Calculated properties

Q: What does r2SCAN meta-GGA give for the (0001) surface of La5Sn3C (P63/mcm) (ending in La3Sn3 over La2C)?
A: The E_vac − EF is 3.48 eV.

Q: What does r2SCAN meta-GGA give for the Co2Al5(10-11) surface (P6_3/mmc, hexagonal) (Al-terminated, with 2 Co beneath)?
A: The E_vac − EF is 4.47 eV.

Task: estimate the r2SCAN meta-GGA result for the (0001) surface of Ti5Pt3 (P63/mcm).
Answer: E_vac − EF 3.81 eV

Task: estimate the HSE06 hybrid DFT result for the Cu8Sn(001) surface (I4/mmm, tetragonal) (film 7.4 angstroms in thickness) (remark: doubtful: the k-mesh, or the interpolation on it, may be too coarse).
Answer: E_vac − EF 4.46 eV

Task: estimate the SCAN result for an atomically thin sheet of Re2MoS6.
Answer: E_vac − EF 4.25 eV

Q: What does r2SCAN meta-GGA give for the Sr9In3O2(0001) surface (P-3m1, trigonal) (In-terminated, with 3 Sr beneath)?
A: The E_vac − EF is 3.29 eV.

Task: estimate the r2SCAN meta-GGA result for the (110) surface of C15 HfFe2 (Fd-3m) (ending in half a plane of Fe over HfFe).
Answer: E_vac − EF 4.02 eV

Task: estimate the MS-B86bl result for the (0001) surface of IrPt3Sb8 (R-3) (11.2 Å film).
Answer: E_vac − EF 4.42 eV

Q: What does r2SCAN meta-GGA give for the (11-28) surface of Nb3VN4 (P63/mmc)?
A: The E_vac − EF is 3.28 eV.

Task: estimate the r2SCAN meta-GGA result for the MgAg2Cu(110) surface (Fm-3m, cubic) (film 11.1 angstroms in thickness).
Answer: E_vac − EF 4.26 eV

Q: What does GGA-PBEsol give for the BaPdP(110) surface (I4_1md, tetragonal) (film 12.4 angstroms in thickness)?
A: The E_vac − EF is 3.15 eV.

Q: What does r2SCAN meta-GGA give for the Nb4CAs3(10-12) surface (P6_3/mmc, hexagonal)?
A: The E_vac − EF is 3.83 eV.

Task: estimate the r2SCAN meta-GGA result for the Sm9Ga4(110) surface (I4/m, tetragonal) (terminated by half a layer of Ga, with Sm beneath).
Answer: E_vac − EF 3.22 eV

Task: estimate the r2SCAN meta-GGA result for the (0001) surface of Sc3IrGa5 (P-62m) (ending in Sc3Ir over 5 Ga).
Answer: E_vac − EF 4.04 eV

Q: What does SOGGA give for a sheet of Ta2Te2Se (C2/m) (2 layers)?
A: The E_vac − EF is 4.71 eV.

Task: estimate the r2SCAN meta-GGA result for the LaZn2GaAl(112) surface (Imm2, orthorhombic) (Zn-terminated, with LaZnAl beneath).
Answer: E_vac − EF 3.64 eV